According to lab measurements, UNi2Al3 (magnetically ordered state) has a Sommerfeld coefficient of 120 mJ/(mol K²).
In the laboratory, CeOs2 (P63/mmc, MgZn2 type) shows a Sommerfeld coefficient of 21.99 mJ/(mol K²).
According to lab measurements, Pb has a Sommerfeld coefficient of 2.83 mJ/(mol K²).
In the laboratory, Nb0.7Ta0.3 shows a Sommerfeld coefficient of 6.75 mJ/(mol K²).
According to lab measurements, UIr2Zn20 has a Sommerfeld coefficient of 400 mJ/(mol K²).
In the laboratory, Zn (P63/mmc, hcp) shows a Sommerfeld coefficient of 0.653 mJ/(mol K²).
According to lab measurements, HfRh (annealed 2 h at 1300 °C) has a Sommerfeld coefficient of 2.5 mJ/(mol K²).
In the laboratory, V0.3333TiS2 shows a Sommerfeld coefficient of 50 mJ/(mol K²).
According to lab measurements, Sr (low-temperature linear term, rough value) has a Sommerfeld coefficient of 3.64 mJ/(mol K²).
In the laboratory, NbC0.83 (Nb6C5 superstructure, ordered) shows a Sommerfeld coefficient of 2.82 mJ/(mol K²).
According to lab measurements, CaAl2Si2 (P-3m1, CaAl2Si2 type) has a Sommerfeld coefficient of 0.52 mJ/(mol K²).
According to lab measurements, Cu has a Sommerfeld coefficient of 0.75 mJ/(mol K²).
In the laboratory, UCoGe shows a Sommerfeld coefficient of 54.9 mJ/(mol K²).
In the laboratory, Li shows a Sommerfeld coefficient of 1.69 mJ/(mol K²).
According to lab measurements, CeS1.393 (from data above magnetic transition) has a Sommerfeld coefficient of 71.1 mJ/(mol K²).
According to lab measurements, YbB12 (approximate, field-induced metallic phase above about 45-59 T; nearly zero below the transition field) has a Sommerfeld coefficient of 60.1 mJ/(mol K²).
According to lab measurements, PuCoGa5 (P4/mmm) has a Sommerfeld coefficient of 77 mJ/(mol K²).
According to lab measurements, UPt3 (hexagonal MgCd3-type) has a Sommerfeld coefficient of 420 mJ/(mol K²).
According to lab measurements, CeSn3.05 has a Sommerfeld coefficient of 66.4 mJ/(mol K²).
According to lab measurements, UBe13 has a Sommerfeld coefficient of 1000 mJ/(mol K²).
In the laboratory, CeCo2Si2 shows a Sommerfeld coefficient of 10 mJ/(mol K²).
In the laboratory, V3Ge shows a Sommerfeld coefficient of 30 mJ/(mol K²).
According to lab measurements, FeSe has a Sommerfeld coefficient of 5.74 mJ/(mol K²).
According to lab measurements, Pb has a Sommerfeld coefficient of 2.93 mJ/(mol K²).